When BaGa₄Te₇ [Pmn2₁, No. 31] is calculated with r2SCAN+rVV10, the mean Bader charge on barium atoms is 1.50 e, the mean Bader charge on gallium atoms is 0.68 e and the mean Bader charge on tellurium atoms is -0.60 e. When Ca₃Na₂PaTe₆ [C2/m, No. 12] is calculated with HSE06 hybrid DFT, the calculated VBM–CBM gap is 2.25 eV. We ran r2SCAN meta-GGA on GePTa₂ [Pc, No. 7] and found that its D(E) averaged from about 0.4 eV below to about 0.4 eV above E_F is 0.536 states/eV per atom and its highest zone-center phonon frequency of the computed cell is 368.6 cm^-1. When C₂CrV [P4/mmm, No. 123] is calculated with DFT (PBEsol), the net spin moment is 0.00 Bohr magnetons per atom. We ran r2SCAN meta-GGA on In₂SbTi₈ [C2/m, No. 12] (remark: metallic, and in good metals electrons carry most of the heat) and found that its bulk-to-shear modulus ratio is 2.05, its longitudinal speed of sound is 5.42 km/s, its v_t is 2.95 km/s, its Debye velocity is 3.29 km/s, its Debye temperature θ_D is 371 K and its κ_L,min is 0.91 W/m·K. When CsI₅Ra₂ [Immm, No. 71] is calculated with HSE06 hybrid DFT, the calculated VBM–CBM gap is 4.07 eV. We ran r2SCAN with HSE06 band edges on the Nb₃Al–amorphous ZrO₂ interface (remark: a learned potential made the glass; doubtful) and found that its Schottky barrier height for holes is 4.138 eV. When HfLa₂Pd₉ [P4/mmm, No. 123] is calculated with r2SCAN meta-GGA, the La 5d orbital occupancy per atom is 2.2, the La 5d-band center vs. E_F (occupied states) is -3.08 eV, the La 4f orbital occupancy per atom is 0.3, the La 4f-band center vs. E_F (occupied states) is -2.64 eV, the Hf 5d orbital occupancy per atom is 2.7 and the Hf 5d-band center vs. E_F (occupied states) is -3.38 eV. When hole transport in w-aluminum nitride is calculated with PBEsol on HSE06 bands + SOC, the multivalley density of states effective mass (300 K) is 1.7 m₀, the effective density of states N_eff at 300 K is 5.4 ×10¹⁹ per cm³, the calculated Seebeck coefficient S at 300 K and 1 × 10¹⁸ cm⁻³ is 530 uV/K, the highest model-predicted power factor (PF) at 300 K is 20 μW/(cm K²), the high-frequency dielectric constant is 4.00 and the static dielectric constant ε_0 is 7.9. We ran r2SCAN meta-GGA on Ca₃MgO₄ [Cmmm, No. 65] and found that its bulk-to-shear modulus ratio is 1.49, its longitudinal speed of sound is 8.33 km/s, its v_t is 4.96 km/s, its Debye velocity is 5.49 km/s, its Debye temperature θ_D is 700 K and its κ_L,min is 1.9 W/m·K. We ran r2SCAN meta-GGA on ErN₄NpSr₂ [P2/m, No. 10] (remark: 4f levels left out) and found that its energy above the hull (EAH) is 17 meV atom⁻¹, its density ρ is 8.23 g/cm^3 and its net magnetic moment excluding 4f moments is 0.00 μB per formula unit. When a substitutional magnesium impurity (Mg_{Si}) in diamond cubic silicon (defect formation energy minimized over growth conditions) is calculated with r2SCAN with HSE06 band edges (remark: further charges may be stable), the E_f(q = 0, E_F = E_VBM) is 2.94 eV, the E_f(q = -1, E_F = E_VBM) is 3.60 eV and the E_f(q = -2, E_F = E_VBM) is 4.69 eV. When F₄FrH₅I₂O₆ [P2₁/c, No. 14] is calculated with r2SCAN meta-GGA, the energy above the hull (EAH) is 0.0 meV atom⁻¹, the density ρ is 4.27 g/cm^3 and the SOC-corrected formation energy is -1.218 eV/atom. When CeK₂O₁₂W₃ [R-3m, No. 166] is calculated with HSE06 hybrid DFT, the calculated direct band gap is 3.34 eV, the calculated band gap with SOC is 3.27 eV and the calculated E_g^dir (with SOC) is 3.27 eV. When Tb₅TlZn₄(111) surface [P4/mmm, No. 123] is calculated with r2SCAN meta-GGA, the E_surf is 1.13 J m⁻². When SnO [Pbca] is calculated with r2SCAN+rVV10, the net spin moment is 0.00 Bohr magnetons per atom.